Simulation summary

| compound | space group | method | cell volume [Å³] | number of formula units Z |
|---|---|---|---|---|
| CuMnCl6 | C2/m | r2SCAN+U+rVV10 | 371.2 | 2 |